DFT results

KCoP3O9 (P-6c2) was studied in r²SCAN+U, where its elastic constant (C11) equals 119 GPa, its elastic constant (C12) equals 40.7 GPa, its elastic constant (C13) equals 46.0 GPa, its elastic constant (C33) equals 110 GPa and its elastic constant (C44) equals 29.8 GPa.
Within DFT-r2SCAN, niobium sulfide (Nb3S4) (C2/m) is found to have an elastic constant (C44) of 67.9 GPa, an elastic constant (C55) of 75.7 GPa, an elastic constant (C66) of 64.2 GPa, an elastic constant (C15) of -5.8 GPa, an elastic constant (C25) of 15.0 GPa and an elastic constant (C35) of 23.0 GPa.
YSb3S6 (P21/m) was studied in r²SCAN+rVV10, where its elastic constant (C44) equals 21.3 GPa, its elastic constant (C55) equals 16.9 GPa, its elastic constant (C66) equals 28.6 GPa, its elastic constant (C15) equals 8.4 GPa, its elastic constant (C25) equals 6.3 GPa and its elastic constant (C35) equals 0.0 GPa.
lithium indium molybdenum oxide (LiInMo3O8) (P3m1) was studied in r²SCAN+U, where its elastic constant (C11) equals 373 GPa, its elastic constant (C12) equals 143 GPa, its elastic constant (C13) equals 118 GPa, its elastic constant (C33) equals 252 GPa, its elastic constant (C44) equals 77.9 GPa and its elastic constant (C14) equals -10.4 GPa.
Within DFT-r2SCAN, SrLaPt10 (Pmmm) is found to have an elastic constant (C44) of 65.5 GPa, an elastic constant (C55) of 76.5 GPa and an elastic constant (C66) of 77.2 GPa.
KTlGeSe2S (C2/m) was studied in r²SCAN+rVV10, where its elastic constant (C44) equals 6.5 GPa, its elastic constant (C55) equals 13.5 GPa, its elastic constant (C66) equals 3.2 GPa, its elastic constant (C15) equals 7.3 GPa, its elastic constant (C25) equals 0.2 GPa and its elastic constant (C35) equals -2.2 GPa.
Within r²SCAN+rVV10, thallium bismuth oxide (TlBiO2) (C2/c) is found to have an elastic constant (C46) of -0.7 GPa.
DyCoSn (Pnma) was studied in DFT-r2SCAN, where its elastic constant (C11) equals 131 GPa, its elastic constant (C12) equals 44.0 GPa, its elastic constant (C13) equals 52.4 GPa, its elastic constant (C22) equals 171 GPa, its elastic constant (C23) equals 54.8 GPa and its elastic constant (C33) equals 110 GPa.
cobalt scandium iridium oxide (CoSc2IrO8) (Cmmm) was studied in r²SCAN+U, where its elastic constant (C11) equals 422 GPa, its elastic constant (C12) equals 25.6 GPa, its elastic constant (C13) equals 155 GPa, its elastic constant (C22) equals 320 GPa, its elastic constant (C23) equals 91.7 GPa and its elastic constant (C33) equals 332 GPa.
Within DFT-r2SCAN, silver germanide (Ag5Ge) (Cmmm) is found to have an elastic constant (C11) of 115 GPa, an elastic constant (C12) of 92.1 GPa, an elastic constant (C13) of 85.4 GPa, an elastic constant (C22) of 111 GPa, an elastic constant (C23) of 96.2 GPa and an elastic constant (C33) of 115 GPa.
Within DFT-r2SCAN, Ti8BiSb2 (C2/m) is found to have an elastic constant (C44) of 83.4 GPa, an elastic constant (C55) of 37.5 GPa, an elastic constant (C66) of 75.7 GPa, an elastic constant (C15) of 0.2 GPa, an elastic constant (C25) of 15.2 GPa and an elastic constant (C35) of 4.6 GPa.
Within DFT-r2SCAN, Li2PtIn intermetallic (F-43m) is found to have an elastic constant (C11) of 92.1 GPa, an elastic constant (C12) of 74.9 GPa and an elastic constant (C44) of 46.9 GPa.
ordered Cd0.25Zn0.75S (P-43m) was studied in DFT-r2SCAN, where its elastic constant (C11) equals 96.6 GPa, its elastic constant (C12) equals 61.4 GPa and its elastic constant (C44) equals 40.4 GPa.
Y3NiRh2 intermetallic (P-3m1) was studied in DFT-r2SCAN, where its elastic constant (C11) equals 156 GPa, its elastic constant (C12) equals 77.4 GPa, its elastic constant (C13) equals 80.1 GPa, its elastic constant (C33) equals 154 GPa and its elastic constant (C44) equals 38.9 GPa.
Within DFT-r2SCAN, lanthanum platinum germanide (La8PtGe5) (I-4) is found to have an elastic constant (C11) of 102 GPa, an elastic constant (C12) of 33.1 GPa, an elastic constant (C13) of 28.3 GPa, an elastic constant (C33) of 88.3 GPa, an elastic constant (C44) of 19.4 GPa and an elastic constant (C66) of 23.5 GPa.
Within DFT-r2SCAN, Ga2GeV12S24 (Imm2) is found to have an elastic constant (C44) of 53.6 GPa, an elastic constant (C55) of 54.4 GPa and an elastic constant (C66) of 39.5 GPa.
Within DFT-r2SCAN, AgTeO3 (P21/m) is found to have an elastic constant (C44) of 24.2 GPa, an elastic constant (C55) of 28.7 GPa, an elastic constant (C66) of 47.1 GPa, an elastic constant (C15) of -4.5 GPa, an elastic constant (C25) of -5.8 GPa and an elastic constant (C35) of -9.5 GPa.
Within DFT-r2SCAN, CaPtAuAl2 (I4mm) is found to have an elastic constant (C11) of 110 GPa, an elastic constant (C12) of 83.4 GPa, an elastic constant (C13) of 85.5 GPa, an elastic constant (C33) of 146 GPa, an elastic constant (C44) of 35.6 GPa and an elastic constant (C66) of 33.9 GPa.
YAgTeSe (Cmm2) was studied in r²SCAN+rVV10, where its elastic constant (C11) equals 107 GPa, its elastic constant (C12) equals 21.2 GPa, its elastic constant (C13) equals 35.5 GPa, its elastic constant (C22) equals 96.1 GPa, its elastic constant (C23) equals 46.6 GPa and its elastic constant (C33) equals 73.8 GPa.
Ca2AgSn2 intermetallic (C2/m) was studied in DFT-r2SCAN, where its elastic constant (C44) equals 30.0 GPa, its elastic constant (C55) equals 35.0 GPa, its elastic constant (C66) equals 28.2 GPa, its elastic constant (C15) equals 5.7 GPa, its elastic constant (C25) equals 5.2 GPa and its elastic constant (C35) equals 2.6 GPa.
ordered In0.5GaAl0.5O3 (C2/c) was studied in DFT-r2SCAN, where its elastic constant (C44) equals 107 GPa, its elastic constant (C55) equals 82.6 GPa, its elastic constant (C66) equals 49.1 GPa, its elastic constant (C15) equals 7.9 GPa, its elastic constant (C25) equals 23.2 GPa and its elastic constant (C35) equals -16.3 GPa.
Within DFT-r2SCAN, VRh2Ir intermetallic (Ama2) is found to have an elastic constant (C44) of 178 GPa, an elastic constant (C55) of 131 GPa and an elastic constant (C66) of 126 GPa.
Within DFT-r2SCAN, HfVP (Pnma) is found to have an elastic constant (C11) of 350 GPa, an elastic constant (C12) of 162 GPa, an elastic constant (C13) of 90.6 GPa, an elastic constant (C22) of 298 GPa, an elastic constant (C23) of 121 GPa and an elastic constant (C33) of 364 GPa.
alpha-ZrI2 was studied in r²SCAN+rVV10, where its elastic constant (C44) equals 8.6 GPa, its elastic constant (C55) equals 4.1 GPa, its elastic constant (C66) equals 33.4 GPa, its elastic constant (C15) equals 1.8 GPa, its elastic constant (C25) equals -1.5 GPa and its elastic constant (C35) equals -0.9 GPa.
Fe2OF3 (Imma) was studied in r²SCAN+U, where its elastic constant (C11) equals 234 GPa, its elastic constant (C12) equals 110 GPa, its elastic constant (C13) equals 98.9 GPa, its elastic constant (C22) equals 219 GPa, its elastic constant (C23) equals 54.0 GPa and its elastic constant (C33) equals 225 GPa.
Within DFT-r2SCAN, vanadium chromium boride (VCrB3) (Cmcm) is found to have an elastic constant (C44) of 265 GPa, an elastic constant (C55) of 264 GPa and an elastic constant (C66) of 240 GPa.
Within r²SCAN+rVV10, TeSe (P1) is found to have an elastic constant (C24) of -8.4 GPa, an elastic constant (C25) of -0.5 GPa, an elastic constant (C26) of -0.1 GPa, an elastic constant (C34) of -2.4 GPa, an elastic constant (C35) of -1.1 GPa and an elastic constant (C36) of -0.7 GPa.
Within DFT-r2SCAN, Ca3Si2As4 (C2/c) is found to have an elastic constant (C11) of 99.7 GPa, an elastic constant (C12) of 38.2 GPa, an elastic constant (C13) of 20.5 GPa, an elastic constant (C22) of 102 GPa, an elastic constant (C23) of 18.9 GPa and an elastic constant (C33) of 109 GPa.
C12H24CuN10O8 (P-1) was studied in r²SCAN+rVV10, where its elastic constant (C44) equals 25.2 GPa, its elastic constant (C55) equals 2.9 GPa, its elastic constant (C66) equals 1.2 GPa, its elastic constant (C14) equals 2.3 GPa, its elastic constant (C15) equals -0.1 GPa and its elastic constant (C16) equals -0.2 GPa.
TiAgZn intermetallic (P4/nmm) was studied in DFT-r2SCAN, where its elastic constant (C11) equals 199 GPa, its elastic constant (C12) equals 53.1 GPa, its elastic constant (C13) equals 81.4 GPa, its elastic constant (C33) equals 153 GPa, its elastic constant (C44) equals 61.8 GPa and its elastic constant (C66) equals 10.2 GPa.
Within DFT-r2SCAN, scandium palladium silicide (Sc2Pd3Si2) (Pbam) is found to have an elastic constant (C44) of 87.6 GPa, an elastic constant (C55) of 90.0 GPa and an elastic constant (C66) of 81.4 GPa.
Within DFT-r2SCAN, BaIn2F8 (C2/m) is found to have an elastic constant (C11) of 204 GPa, an elastic constant (C12) of 67.5 GPa, an elastic constant (C13) of 67.1 GPa, an elastic constant (C22) of 181 GPa, an elastic constant (C23) of 74.4 GPa and an elastic constant (C33) of 164 GPa.